DFT results

According to PET-MAD-S 1.6+D3(BJ) (machine-learned potential), orthorhombic ordered ZrS1.5Se0.5 [Pmn21, No. 31] has a volume of the conventional unit cell of 285.0 Å³ and a number of atoms in the cell of 12. At the r2SCAN+rVV10 level, triclinic KC2O4N5·2H2O [P1, No. 1] shows a unit-cell volume (Z = 1) of 198.0 Å³. According to r2SCAN+rVV10, orthorhombic ZrRuH3 [Cmcm, No. 63] has a cell volume of 174.8 Å³ and a number of atoms in the cell of 20. At the r²SCAN level, LaUOF5 [P-6m2] shows a unit cell volume (8 atoms) of 103.4 Å³. At the r²SCAN level, rhombohedral Co2Sn3Te3 [R-3, No. 148] shows a unit cell volume (hexagonal axes, 48 atoms) of 1152 Å³ and a volume per atom of 24.01 Å³. According to GGA-PBE, rhombohedral CuSnTeSe [R3m, No. 160] has a unit cell volume (hexagonal axes, Z = 3) of 282.7 Å³ and a volume per atom of 23.56 Å³. At the N12 level, stolzite (PWO) shows a unit cell volume (24 atoms) of 358.6 Å³. At the r²SCAN level, gamma-lanthanum metaborate shows a unit-cell volume (Z = 4) of 357.6 Å³. According to r2SCAN+rVV10, monoclinic CsSiN2H [Cm, No. 8] has a cell volume V (20 atoms) of 320.4 Å³ and a volume per atom of 16.02 Å³. At the r²SCAN level, Sr2RhCoSi2 [P-4m2] shows a cell volume of 144.0 Å³, a number of formula units Z of 1 and a volume per atom of 24.00 Å³. At the r²SCAN level, tetragonal InGa2As2Sb [I-4m2, No. 119] shows a conventional cell volume of 319.8 Å³ and a number of formula units Z of 2. According to GGA-PBEsol, orthorhombic zirconium dioxide [Pbcn, No. 60] has a conventional cell volume (Z = 4) of 146.8 Å³ and a volume per atom of 12.24 Å³.